Within r2SCAN with HSE06 band edges, F on O's site in NdMoO4Br [P-1] (site 2i at 0.19 0.43 0.7, in the growth that favours it most) (remark: further charges may be stable) is found to have a formation energy with Fermi level at valence band top (charge +1) of -0.52 eV and a formation energy with Fermi level at valence band top (charge 0) of 1.56 eV. La2Ni4Al3 [No. 64] was studied in r2SCAN, where its permittivity at 633 nm (ε1) equals -0.71 and its permittivity at 633 nm (ε2) equals 22.